DFT results

| compound | space group | method | result |
|---|---|---|---|
| RhMgRbF$_{6}$ | #74 | r2SCAN meta-GGA | 4p orbital population per Rb atom (occupied states) 6.0; mean energy of the filled rubidium 4p states measured from the valence band edge -9.52 eV; 4d orbital population per Rh atom (occupied states) 7.0; mean energy of the filled rhodium 4d states measured from the valence band edge -1.95 eV; 2p orbital population per F atom (occupied states) 5.7; mean energy of the filled fluorine 2p states measured from the valence band edge -4.14 eV |
| BiY$_{5}$Sb$_{4}$ | #166 | r2SCAN+rVV10 | 4d orbital population per Y atom (occupied states) 2.0; 6s orbital population per Bi atom (occupied states) 1.6; centroid of the occupied Bi 6s PDOS (E$_{F}$ = 0) -10.73 eV; 6p orbital population per Bi atom (occupied states) 3.9; centroid of the occupied Bi 6p PDOS (E$_{F}$ = 0) -2.13 eV; 5s orbital population per Sb atom (occupied states) 1.5 |